Calculated properties

When VNi (space group R-3m) is calculated with MEAM (force field), the volume per atom is 13 A^3/atom.

We ran r2SCAN on wurtzite InSb (at a pressure of 1 GPa) and found that its enthalpy relative to the rock-salt phase is -144.2 meV/atom.

We ran r²SCAN with HSE06 band edges on an Al-on-vanadium antisite defect (Al<sub>V</sub>) in AlVO<sub>4</sub> (space group P-1) (Wyck. 2i, x/a = 0.2, y/b = 0.1, z/c = 0.84) (remark: further charges may be stable) and found that its full width at half maximum of the emission band at 300 K for hole capture at charge -2 is 0.58 eV.

We ran r2SCAN on WSb<sub>2</sub>O<sub>6</sub> (space group Aea2) and found that its 5d orbital population per W atom (occupied states) is 3.1, its VBM-referenced center of mass of the occupied W 5d partial DOS is -5.11 eV, its 5s orbital population per Sb atom (occupied states) is 1.6, its VBM-referenced center of mass of the occupied Sb 5s partial DOS is -5.78 eV, its 5p orbital population per Sb atom (occupied states) is 1.5 and its VBM-referenced center of mass of the occupied Sb 5p partial DOS is -3.43 eV.